Calculated properties

Hf₂SnGeO₈ [Immm] was studied in SevenNet-l3i5+D3(BJ) (machine-learned potential), where its unit-cell volume equals 282.6 Å³, its number of atoms in the cell equals 24 and its volume per atom equals 11.78 Å³.

Ba₂LaTaO₆ [R-3] was studied in r²SCAN, where its cell volume V (hexagonal axes) equals 485.9 Å³, its number of atoms in the cell equals 30 and its volume per atom equals 16.20 Å³.

V2Mo4O17 [P-1] was studied in r²SCAN, where its cell volume V (23 atoms) equals 314.2 Å³.

Within r2SCAN+rVV10, Tl2PbCeI8 [P2/m] is found to have a cell volume V (Z = 1) of 542.0 Å³.